DFT results

Within r2SCAN, Cu3S2Se (space group R3m, #160) is found to have a cell volume V (hexagonal axes, 18 atoms) of 326.7 Å³.
SnZnCsF5 (space group P-1, #2) was studied in r2SCAN, where its cell volume V (16 atoms) equals 295.7 Å³.
inverse perovskite InSc3N was studied in LDA, where its cell volume V equals 83.70 Å³ and its number of formula units Z equals 1.
Within PET-OMat-S (machine-learned potential), ZnHgS2 (space group R3m, #160) is found to have a cell volume V (hexagonal axes) of 281.0 Å³ and a number of atoms in the cell of 12.
Au10Pd2Sr (space group Fmmm, #69) was studied in r2SCAN, where its cell volume V (Z = 4) equals 983.3 Å³.
Within HSE06, Al3Zn2CuY3 (space group P-62m, #189) is found to have a cell volume V (Z = 1) of 180.0 Å³ and a volume per atom of 20.00 Å³.
Hf2InN (space group R-3m) was studied in MACE-MPA-0 (machine-learned potential), where its cell volume V (hexagonal axes, Z = 3) equals 201.2 Å³.
Nb2Mo3Al (space group R-3m) was studied in PET-OMat-S (machine-learned potential), where its cell volume V (hexagonal axes, Z = 3) equals 303.4 Å³.
gaspéite (NiCO3) was studied in SevenNet-0 (machine-learned potential), where its cell volume V (hexagonal axes) equals 278.0 Å³ and its number of atoms in the cell equals 30.
Within LDA, YSi (space group P21/m, #11) is found to have a cell volume V (Z = 2) of 82.06 Å³ and a volume per atom of 20.51 Å³.
Within vdW-DF-cx, beta-tin Ge (space group I41/amd) is found to have a cell volume V (4 atoms) of 77.38 Å³ and a volume per atom of 19.35 Å³.
ZnInScSe3 (space group P21/m, #11) was studied in PET-OMat-S (machine-learned potential), where its cell volume V equals 317.3 Å³ and its number of atoms in the cell equals 12.
AlGaIn2NP3 (space group Cm, #8) was studied in PBEsol, where its cell volume V equals 323.1 Å³ and its number of formula units Z equals 2.
Within r2SCAN+rVV10, TlGaO2 (space group Ima2) is found to have a cell volume V of 247.7 Å³, a number of formula units Z of 4 and a volume per atom of 15.48 Å³.
Within r2SCAN+rVV10, CdHgMg2S4 (space group I-42m, #121) is found to have a cell volume V (16 atoms) of 380.3 Å³ and a volume per atom of 23.77 Å³.
CdIn4As4Te (space group I-4) was studied in r2SCAN+rVV10, where its cell volume V (20 atoms) equals 588.6 Å³.
Within PET-MAD-S 1.6 (machine-learned potential), BiRbK2Br6 (space group Fm-3m, #225) is found to have a cell volume V of 1740 Å³ and a number of formula units Z of 4.
Bi2S (space group P-3m1, #164) was studied in r2SCAN+rVV10, where its cell volume V equals 268.9 Å³ and its number of atoms in the cell equals 9.
Within mBEEF, TaCsBr6 (space group C2/m, #12) is found to have a cell volume V (Z = 2) of 648.7 Å³ and a volume per atom of 40.54 Å³.
Within r2SCAN+rVV10, NaSH (space group P21/m, #11) is found to have a cell volume V of 98.64 Å³ and a number of formula units Z of 2.
TiO2(B) was studied in GFN1-xTB (tight binding), where its cell volume V (24 atoms) equals 253.8 Å³.
Within r2SCAN, PdNb2Ta2 (space group I4/mmm, #139) is found to have a cell volume V of 173.7 Å³ and a number of atoms in the cell of 10.
RhZr3 (space group Pm-3n, #223) was studied in r2SCAN, where its cell volume V equals 159.4 Å³ and its number of formula units Z equals 2.
Au2LiSi (space group Fm-3m, #225) was studied in r2SCAN+rVV10, where its cell volume V equals 238.7 Å³, its number of formula units Z equals 4 and its volume per atom equals 14.92 Å³.
WAg2O4 (space group Pnnm, #58) was studied in HSE06, where its cell volume V (56 atoms) equals 801.9 Å³.
Within PBEsol, CuNiSe2S2 (space group P2/m, #10) is found to have a cell volume V (Z = 1) of 100.3 Å³.
Within PBEsol, AgCu4NiAl2 (space group Pm) is found to have a cell volume V of 100.2 Å³ and a number of atoms in the cell of 8.
V3Al (space group P4/mmm) was studied in PET-OMat-S (machine-learned potential), where its cell volume V equals 55.86 Å³ and its number of formula units Z equals 1.
Within SevenNet-l3i5 (machine-learned potential), Pt2IrCoSi2 (space group P-4m2, #115) is found to have a cell volume V of 83.43 Å³ and a number of atoms in the cell of 6.
Within TPSSh, SnSrCu2Se4 (space group I-42m, #121) is found to have a cell volume V (16 atoms) of 397.2 Å³ and a volume per atom of 24.82 Å³.
Bi2O3 (space group Iba2) was studied in HSE06, where its cell volume V equals 380.0 Å³ and its number of formula units Z equals 4.
Within r2SCAN, ZnCd5STe5 (space group P3m1, #156) is found to have a cell volume V of 388.7 Å³ and a number of atoms in the cell of 12.